Calculated properties

r2SCAN+rVV10 predicts that nickel oxide (NiO2) [R-3m] has a magnetic moment per formula unit of 0.00 μB.

r2SCAN meta-GGA predicts that K2EuCdBiSb [I2_12_12_1] (remark: another spin order may be lower) has a net moment of 6.98 μB/formula unit.

r2SCAN+rVV10 predicts that rubidium niobium sulfide (Rb3NbS4) [I-43m] has a M_tot per f.u. of 0.00 Bohr magnetons.

r2SCAN+rVV10 gives Ba3AlHO4 [I4/mcm] a net magnetic moment of 0.00 μB/formula unit.

r2SCAN meta-GGA gives Li2Mn2OSe2 [I4/mmm] a total magnetic moment of 0.00 μB per formula unit.

r2SCAN meta-GGA predicts that the Pt-Co-Al compound PtCoAl2 [Fm-3m] (remark: other calculations of this phase find no net moment) has a total magnetic moment of 1.27 μB/formula unit.

r2SCAN meta-GGA gives lanthanum titanium oxide (La2Ti2O7) [Cmc2_1] a net moment of 0.00 μB/formula unit.

DFT (PBEsol) gives the Na-Sr-Pt compound NaSrPt [Pnma] a magnetic moment of 0.00 μB per formula unit.

r2SCAN meta-GGA predicts that SiBCP [R3m] has a total magnetic moment per formula unit of 0.00 μB.

r2SCAN meta-GGA predicts that MnPt2Zn [I4/mmm] has a magnetic moment of 0.00 μB/formula unit.

r2SCAN meta-GGA gives the Fe-Pt compound Fe4Pt5 [I4/mmm] (remark: the magnetic order is undecided) a total magnetic moment per formula unit of 14.9 μB.

r2SCAN+U+rVV10 gives saltonseaite (K3NaMnCl6) a net moment of 0.00 μB/formula unit.

r2SCAN meta-GGA gives the Nb-Al-Sn compound Nb15Al3Sn2 [P2/m] a magnetic moment per formula unit of 0.00 μB.

optB88-vdW gives aluminum iron oxide (AlFeO3) [Amm2] (remark: not the ground state) a total magnetic moment of 3.35 μB per formula unit.

r2SCAN meta-GGA predicts that iron phosphide (FeP3) [Im-3] has a M_tot per f.u. of 0.90 Bohr magnetons.

r2SCAN meta-GGA gives gallium ruthenium tantalum fluoride (Ga8RuTa7F48) [P1] (remark: the magnetic order is undecided) a total spin moment of 3.00 μB/formula unit.

r2SCAN+rVV10 predicts that vanadium tungsten iodide (V2WI12) [P-31m] has a total magnetic moment per formula unit of 0.00 μB.

DFT (PBE) gives Ca7Ni11In2 [P-3m1] a total magnetization of 0.00 μB per formula unit.

DFT-LDA predicts that cobalt chloride (CoCl2) [C2/m] has a magnetic moment per formula unit of 0.00 μB.

DFT-LDA gives the W-Mn-Mo-Al compound WMnMoAl [F-43m] (remark: another spin order may be lower) a total magnetization of 1.48 μB per formula unit.

DFT (PBEsol) gives CdMnSn [P4/nmm] (remark: not the ground state) a net moment of 0.00 μB/formula unit.

r2SCAN+D4 gives YAlC [Cmcm] a net magnetic moment of 0.00 μB per formula unit.

r2SCAN+rVV10 predicts that Ba5B3N6 [Im-3m] has a net magnetic moment of 0.75 μB per formula unit.

r2SCAN meta-GGA gives Cr3Ir [Pm-3n] (remark: in its own antiferromagnetic order) a total magnetic moment of 0.00 μB/formula unit.

r2SCAN meta-GGA gives GdMg4Pt3 [Immm] (remark: the magnetic order is undecided) a total spin moment of 0.00 μB per formula unit.

r2SCAN+rVV10 gives C12H16Cl2CuN8 [C2/c] a net moment per formula unit of 1.00 μB.

r2SCAN meta-GGA predicts that sodium rhodium oxide (NaRhO3) [Pnma] has a net moment per formula unit of 2.0 μB.

v2-sregTM gives the Mn-Fe-Co-Al compound Mn4FeCoAl6 [Amm2] (remark: another spin order may be lower) a total magnetization of 8.05 μB per formula unit.

r2SCAN+U predicts that ZnPtCrO3 [P3m1] (remark: the magnetic order is undecided) has a net moment of 0.00 μB/formula unit.

r2SCAN meta-GGA predicts that Fe3CoPd4Mn4Ni4 [P2/m] (remark: another spin order may be lower) has a total magnetic moment of 28.63 μB/formula unit.

r2SCAN+U predicts that manganese iron fluoride (MnFeF6) [P-1] has a magnetic moment per formula unit of 1.00 μB.

DFT (PBE) gives lithium dysprosium sulfide (LiDyS2) [R-3m] (remark: other calculations of this phase find no net moment) a magnetic moment of 5.0 μB per formula unit.